Crystal; Space group; Theory; Formation energy from the elements [eV per atom]; experimental value
Dy2Ga5Ge7; P1; r²SCAN; -0.24; -
Li₂Ta₃Os₂Al; Pn3̄m, cubic; GGA-PBE; -0.22; -
ordered Hg₀.₅Zn₀.₅Se; P3m1, trigonal; GGA-PBE; -0.42; -
Ni9Si2O15; P1; r2SCAN+U; -1.48; -
EuHF; Pnma; r²SCAN; -2.36; -
SrPd₂As₂; I4/mmm, tetragonal; r²SCAN; -0.84; -
V3Mn2; P4/nmm; r²SCAN; -0.13; -
TiNbCN; Pmm2, orthorhombic; MACE-MPA-0 (machine-learned potential); -0.69; -
RbK₂As₇; P1, triclinic; r2SCAN+rVV10; -0.43; -
germanium monosulfide (GeS); Imm2, orthorhombic; r2SCAN+D4; -0.24; GeS (Pnma): formation enthalpy -69 kJ/mol (298 K)
LiCu3S2; Pn-3m; r²SCAN; -0.47; -
LiCuTeBr₆; R3, rhombohedral; r2SCAN+D4; -0.68; -
Lu₂NiPt; Amm2, orthorhombic; r²SCAN; -0.91; -
NiRhO3; R-3; r²SCAN; -1.01; -
CrO₂Cl₂; Fdd2, orthorhombic; GGA-PBE; -1.28; -
L12 CrNi₃; Pm3̄m, cubic; r²SCAN; 0.02; -